Computed values

compound  space group  theory  total magnetic moment per formula unit [μB]
CsSrPuCl6  No. 163  r2SCAN+rVV10  5.00